DFT (r2SCAN) predicts that aluminum tetraoxycarbide [Cmc21] has a maximum n³r of 2.41 pm/V and a maximum electro-optic figure of merit n³r/ε (ε along the field) of 0.38 pm/V.